Computed values

We ran r²SCAN+rVV10 on Rb2Te9 (C2) and found that its net spin moment is 0.00 μ_B/atom. We ran G0W0@HSE06 on In3O4F (C2/m) (start: HSE06) and found that its minimum direct G0W0 band gap (HSE06 starting point) is 3.59 eV and its minimum direct gap minus fundamental gap (G0W0 on HSE06) is 0.48 eV. When cubic Ta-V compound TaV (Pm-3m, #221) is calculated with DFT-PBEsol, the ρ is 12.53 g/cc, the average nearest-neighbour interatomic distance is 2.712 Å, the average distance from V to its 8 nearest neighbors is 2.712 Å and the average distance from Ta to its 8 nearest neighbors is 2.712 Å. We ran r²SCAN+rVV10 on RuPS (P21/c) and found that its ρ is 6.01 g/cc and its cohesive energy is 5.23 eV per atom. When it is measured, the density is 6.04 g/cm³ (arsenopyrite type, 298 K, X-ray density).